Computed values

Within r²SCAN+rVV10 shifted to the HSE06 gap, C15H13N3O2S (P-1) is found to have a real part of the refractive index at 589 nm with the electric field 23° off the a axis of 1.72, a n at 589 nm along the indicatrix axis 30° from the crystallographic c axis of 2.01 and a principal refractive index at 589 nm (28° from b) of 2.75.
LaBi3Ti3O12 (Pc) was studied in r²SCAN shifted to the HSE06 gap, where its refractive index nearly perpendicular to (100) at a wavelength of 589 nm equals 2.39, its n at 589 nm along the indicatrix axis 7° from the crystallographic c axis equals 2.40 and its b-axis refractive index at 589 nm equals 2.43.
triclinic C<sub>5</sub>H<sub>22</sub>B<sub>11</sub>NSn (P-1) was studied in r²SCAN+rVV10 shifted to the HSE06 gap, where its n at 589 nm along the indicatrix axis 54° from the crystallographic c axis equals 1.79, its principal refractive index at 589 nm (33° from b) equals 1.85 and its n at 589 nm along the indicatrix axis 38° from the crystallographic c axis equals 1.94.
Within r²SCAN+rVV10 shifted to the HSE06 gap, C16H16N2O5Zn (P-1) is found to have a principal refractive index at 589 nm (48° from b) of 1.66, a real part of the refractive index at 589 nm with the electric field 34° off the a axis of 1.72 and a n at 589 nm along the indicatrix axis 24° from the crystallographic c axis of 1.79.